crystal & space group & system & measured & theory & lattice constant a [Å] & density [g/cm³] & mean distance to the nearest neighbour [Å] & shortest distance from Mo to its first shell of neighbours [Å] & longest distance from Mo to its first shell of neighbours [Å] & change in volume [%] \\
\hline
C15 Mo$_2$Zr & Fd$\bar{3}$m, cubic & pressurized to 5 GPa & Mo2Zr (C15 Laves, Fd-3m) at ambient pressure: density 8605 kg/m³ (polycrystal, theoretical density from lattice constant, XRD); Mo2Zr (C15, Fd-3m) at ambient pressure: a = 7.6 Å & PBEsol & 7.472 & 9.017 & 2.794 & 2.642 & 2.642 & -2.309 \\